First-principles data

## Rb3NaNp2Te6 (space group C2/m)
r²SCAN+rVV10 results
enthalpy of formation: -1.25 eV per atom

## InCuYTbC (space group Pmmm), 1:1 superlattice
r²SCAN results
remark: doubtful: it includes the strain energy of another functional's geometry
enthalpy of formation: -0.35 eV per atom

## ordered BiSeI0.5Cl0.5 (space group Cm)
rVV10 results
enthalpy of formation: -0.67 eV per atom

## CuPb2O2ClBr (space group I4mm)
GAM results
enthalpy of formation: -0.83 eV per atom

## Ga3AgSr3 (space group C2/m)
r²SCAN results
enthalpy of formation: -0.43 eV per atom

## RhCa2O4 (space group I4_1/acd)
r²SCAN results
enthalpy of formation: -2.24 eV per atom

## rock-salt zinc telluride
SG4 results
enthalpy of formation: -0.16 eV per atom
experimental value: ZnTe (zincblende, F-43m): formation enthalpy -120.5 kJ/mol (298 K)

## Be3I4Br2 (space group Pna2_1)
HSE06+D3 results
enthalpy of formation: -0.76 eV per atom

## AlGa2La2N5 (space group Pnma), spin-paired calculation
r²SCAN results
enthalpy of formation: -1.12 eV per atom

## PtN2O2 (space group R-3m)
rVV10 results
remark: doubtful: it relaxed to a cell whose proportions differ from the given one's by over 8%
enthalpy of formation: -0.38 eV per atom

## AgPd2Sb (space group P4/mmm)
r²SCAN results
enthalpy of formation: -0.25 eV per atom

## ZnSe (zinc monoselenide)
HSE06 results
remark: doubtful: it includes the strain energy of another functional's geometry
enthalpy of formation: -0.87 eV per atom
experimental value: formation enthalpy -163 kJ/mol (298 K)

## cubic Laves phase W2Hf
r²SCAN results
enthalpy of formation: -0.17 eV per atom

## PbFe12O19 (space group P63/mmc)
HSEsol results
enthalpy of formation: -1.74 eV per atom

## KSb5S8 (space group Pc)
r²SCAN0 results
enthalpy of formation: -0.48 eV per atom

## YScPt4Al2 (space group P-6m2)
PBEsol results
enthalpy of formation: -1.16 eV per atom

## Ca3CuAl3Sn2 (space group P-62m)
r²SCAN results
enthalpy of formation: -0.46 eV per atom

## C13H13NO6 (space group P-1)
r²SCAN+rVV10 results
enthalpy of formation: -0.28 eV per atom

## AlCu3Sr2 (space group Cm)
HSE06 results
remark: doubtful: this method may have relaxed the cell to another structure than the given one
enthalpy of formation: -0.06 eV per atom

## Hf3ZrC2 (space group R-3m)
r²SCAN results
enthalpy of formation: -0.76 eV per atom

## GaScO2 (space group Cmcm)
r²SCAN results
enthalpy of formation: -2.59 eV per atom

## As2SSe2 (space group C2/m)
HSE06+D3(BJ) results
enthalpy of formation: -0.14 eV per atom

## Al2Sc6O (space group Fm-3m)
r²SCAN results
enthalpy of formation: -0.98 eV per atom

## C4H8N4O2 (space group P-1)
r²SCAN+rVV10 results
enthalpy of formation: -0.45 eV per atom